Calculated properties

HSE06 + SOC predicts that alpha-Ta2C has an undoped Seebeck coefficient α at 300 K (scattering rate ∝ DOS) of -35 μV K⁻¹, an undoped Seebeck coefficient α at 600 K (scattering rate ∝ DOS) of -52 μV K⁻¹ and an undoped Seebeck coefficient α at 900 K (scattering rate ∝ DOS) of -57 μV K⁻¹. HSE06 + SOC predicts that β-BaZn2As2 in No. 139 has an undoped Seebeck coefficient α at 300 K (scattering rate ∝ DOS) of -24 μV K⁻¹, an undoped Seebeck coefficient α at 600 K (scattering rate ∝ DOS) of -87 μV K⁻¹ and an undoped Seebeck coefficient α at 900 K (scattering rate ∝ DOS) of -109 μV K⁻¹. HSE06 + SOC gives Sr4As2O in I4/mmm an undoped Seebeck coefficient α at 900 K (scattering rate ∝ DOS) of -935 μV K⁻¹. r²SCAN + SOC gives cubic HfS2 in No. 227 (remark: The undoped crystal's own electrons and holes change the coefficient by 10 μV/K or more up to 10¹⁸ per cm³ at 900 K, and the second set's often at heavier doping and lower temperature too. Those values hang on the gap, and on giving electrons and holes the same relaxation time. r2SCAN usually makes a gap too narrow. HSE06 gives these bands a gap of 1.37 eV) an undoped Seebeck coefficient α at 600 K (scattering rate ∝ DOS) of -700 μV K⁻¹ and an undoped Seebeck coefficient α at 900 K (scattering rate ∝ DOS) of -491 μV K⁻¹. HSE06 + SOC gives PdPtS2 in Pmmm an undoped Seebeck coefficient α at 600 K (scattering rate ∝ DOS) of -576 μV K⁻¹ and an undoped Seebeck coefficient α at 900 K (scattering rate ∝ DOS) of -415 μV K⁻¹. r²SCAN + SOC predicts that TlPt2Se3 in P-3m1 (remark: The undoped crystal's own electrons and holes change the coefficient by 10 μV/K or more up to 10¹⁸ per cm³ at 600 K and up to 10¹⁹ at 900 K, and the second set's often at heavier doping and lower temperature too. Those values hang on the gap, and on giving electrons and holes the same relaxation time. r2SCAN usually makes a gap too narrow. HSE06 gives these bands a gap of 0.92 eV) has an undoped Seebeck coefficient α at 600 K (scattering rate ∝ DOS) of 264 μV K⁻¹ and an undoped Seebeck coefficient α at 900 K (scattering rate ∝ DOS) of 150 μV K⁻¹. r²SCAN + SOC predicts that BiGaO2S in P4mm has an undoped Seebeck coefficient α at 900 K (scattering rate ∝ DOS) of -952 μV K⁻¹. HSE06 + SOC gives monoclinic Y2MgTe4 in No. 12 an undoped Seebeck coefficient α at 600 K (scattering rate ∝ DOS) of 669 μV K⁻¹ and an undoped Seebeck coefficient α at 900 K (scattering rate ∝ DOS) of 438 μV K⁻¹. r²SCAN + SOC predicts that arsenopyrite-type CoSb2 (remark: The undoped crystal's own electrons and holes change the coefficient by 10 μV/K or more up to 10²⁰ per cm³ at 300 K, up to 10²⁰ at 600 K and up to 10²¹ at 900 K, and the second set's often at heavier doping and lower temperature too. Those values, of which some even have their sign reversed, hang on the overlap, and on giving electrons and holes the same relaxation time. HSE06 gives these bands no gap) has an undoped Seebeck coefficient α at 300 K (scattering rate ∝ DOS) of 56 μV K⁻¹, an undoped Seebeck coefficient α at 600 K (scattering rate ∝ DOS) of 58 μV K⁻¹ and an undoped Seebeck coefficient α at 900 K (scattering rate ∝ DOS) of 40 μV K⁻¹. HSE06 + SOC predicts that CuPtPS2 in Cmc21 has an undoped Seebeck coefficient α at 600 K (scattering rate ∝ DOS) of 469 μV K⁻¹ and an undoped Seebeck coefficient α at 900 K (scattering rate ∝ DOS) of 366 μV K⁻¹. r²SCAN + SOC gives monoclinic Cu2HgSnTeS3 in No. 8 (remark: The undoped crystal's own electrons and holes change the coefficient by 10 μV/K or more up to 10¹⁹ per cm³ at 300 K, up to 10²⁰ at 600 K and up to 10²⁰ at 900 K, and the second set's often at heavier doping and lower temperature too. Those values, of which some even have their sign reversed, hang on the gap, and on giving electrons and holes the same relaxation time. r2SCAN usually makes a gap too narrow. HSE06 gives these bands a gap of 0.51 eV) an undoped Seebeck coefficient α at 300 K (scattering rate ∝ DOS) of -72 μV K⁻¹, an undoped Seebeck coefficient α at 600 K (scattering rate ∝ DOS) of -40 μV K⁻¹ and an undoped Seebeck coefficient α at 900 K (scattering rate ∝ DOS) of -39 μV K⁻¹. r²SCAN + SOC gives InS in R-3m an undoped Seebeck coefficient α at 600 K (scattering rate ∝ DOS) of -952 μV K⁻¹ and an undoped Seebeck coefficient α at 900 K (scattering rate ∝ DOS) of -645 μV K⁻¹. HSE06 + SOC predicts that YbMgGa4 in P-6m2 has an undoped Seebeck coefficient α at 300 K (scattering rate ∝ DOS) of 3 μV K⁻¹, an undoped Seebeck coefficient α at 600 K (scattering rate ∝ DOS) of 17 μV K⁻¹ and an undoped Seebeck coefficient α at 900 K (scattering rate ∝ DOS) of 19 μV K⁻¹. r²SCAN + SOC gives monoclinic Ag2HgSiTe3Se in No. 8 (remark: The undoped crystal's own electrons and holes change the coefficient by 10 μV/K or more up to 10¹⁸ per cm³ at 600 K and up to 10¹⁹ at 900 K, and the second set's often at heavier doping and lower temperature too. Those values, of which some even have their sign reversed, hang on the gap, and on giving electrons and holes the same relaxation time. r2SCAN usually makes a gap too narrow. HSE06 gives these bands a gap of 0.83 eV) an undoped Seebeck coefficient α at 300 K (scattering rate ∝ DOS) of -403 μV K⁻¹, an undoped Seebeck coefficient α at 600 K (scattering rate ∝ DOS) of -240 μV K⁻¹ and an undoped Seebeck coefficient α at 900 K (scattering rate ∝ DOS) of -194 μV K⁻¹. HSE06 + SOC predicts that AgZn2GaTe4 in I-42m has an undoped Seebeck coefficient α at 900 K (scattering rate ∝ DOS) of -826 μV K⁻¹. r²SCAN + SOC predicts that rhombohedral ordered In0.5Al0.5As in No. 160 has an undoped Seebeck coefficient α at 600 K (scattering rate ∝ DOS) of -852 μV K⁻¹ and an undoped Seebeck coefficient α at 900 K (scattering rate ∝ DOS) of -568 μV K⁻¹. r²SCAN + SOC predicts that tetragonal BaSe3 in No. 113 (remark: The undoped crystal's own electrons and holes change the coefficient by 10 μV/K or more up to 10¹⁸ per cm³ at 900 K, and the second set's often at heavier doping and lower temperature too. Those values hang on the gap, and on giving electrons and holes the same relaxation time. r2SCAN usually makes a gap too narrow. HSE06 gives these bands a gap of 1.85 eV) has an undoped Seebeck coefficient α at 900 K (scattering rate ∝ DOS) of -663 μV K⁻¹. r²SCAN + SOC gives Zr3Pd4Bi2Sb2 in I-42m (remark: The undoped crystal's own electrons and holes change the coefficient by 10 μV/K or more up to 10¹⁸ per cm³ at 600 K and up to 10¹⁹ at 900 K, and the second set's often at heavier doping and lower temperature too. Those values, of which some even have their sign reversed, hang on the gap, and on giving electrons and holes the same relaxation time. HSE06 gives these bands a gap of 0.58 eV) an undoped Seebeck coefficient α at 300 K (scattering rate ∝ DOS) of -708 μV K⁻¹, an undoped Seebeck coefficient α at 600 K (scattering rate ∝ DOS) of -314 μV K⁻¹ and an undoped Seebeck coefficient α at 900 K (scattering rate ∝ DOS) of -178 μV K⁻¹. r²SCAN + SOC predicts that orthorhombic NaCdSb in No. 62 (remark: The undoped crystal's own electrons and holes change the coefficient by 10 μV/K or more up to 10¹⁸ per cm³ at 300 K, up to 10¹⁹ at 600 K and up to 10²⁰ at 900 K, and the second set's often at heavier doping and lower temperature too. Those values, of which some even have their sign reversed, hang on the gap, and on giving electrons and holes the same relaxation time. r2SCAN usually makes a gap too narrow. HSE06 gives these bands a gap of 0.43 eV) has an undoped Seebeck coefficient α at 300 K (scattering rate ∝ DOS) of -305 μV K⁻¹, an undoped Seebeck coefficient α at 600 K (scattering rate ∝ DOS) of -225 μV K⁻¹ and an undoped Seebeck coefficient α at 900 K (scattering rate ∝ DOS) of -171 μV K⁻¹. HSE06 + SOC predicts that beta-ZnP2 in P21/c has an undoped Seebeck coefficient α at 900 K (scattering rate ∝ DOS) of -117 μV K⁻¹. HSE06 + SOC predicts that BaAg2SnSe2S2 in C2 has an undoped Seebeck coefficient α at 600 K (scattering rate ∝ DOS) of -407 μV K⁻¹ and an undoped Seebeck coefficient α at 900 K (scattering rate ∝ DOS) of -248 μV K⁻¹. HSE06 + SOC predicts that tetragonal BaMg2Si2 in No. 139 has an undoped Seebeck coefficient α at 300 K (scattering rate ∝ DOS) of 8 μV K⁻¹, an undoped Seebeck coefficient α at 600 K (scattering rate ∝ DOS) of 10 μV K⁻¹ and an undoped Seebeck coefficient α at 900 K (scattering rate ∝ DOS) of 12 μV K⁻¹. r²SCAN + SOC predicts that orthorhombic SrCaZnP2 in No. 36 (remark: The undoped crystal's own electrons and holes change the coefficient by 10 μV/K or more up to 10¹⁸ per cm³ at 600 K and up to 10¹⁹ at 900 K, and the second set's often at heavier doping and lower temperature too. Those values hang on the gap, and on giving electrons and holes the same relaxation time. r2SCAN usually makes a gap too narrow. HSE06 gives these bands a gap of 0.99 eV) has an undoped Seebeck coefficient α at 300 K (scattering rate ∝ DOS) of 602 μV K⁻¹, an undoped Seebeck coefficient α at 600 K (scattering rate ∝ DOS) of 194 μV K⁻¹ and an undoped Seebeck coefficient α at 900 K (scattering rate ∝ DOS) of 50 μV K⁻¹. r²SCAN + SOC predicts that wurtz-kesterite Ag2CdSnS4 (remark: The undoped crystal's own electrons and holes change the coefficient by 10 μV/K or more up to 10¹⁸ per cm³ at 900 K, and the second set's often at heavier doping and lower temperature too. Those values hang on the gap, and on giving electrons and holes the same relaxation time. r2SCAN usually makes a gap too narrow. HSE06 gives these bands a gap of 1.59 eV) has an undoped Seebeck coefficient α at 600 K (scattering rate ∝ DOS) of -748 μV K⁻¹ and an undoped Seebeck coefficient α at 900 K (scattering rate ∝ DOS) of -483 μV K⁻¹.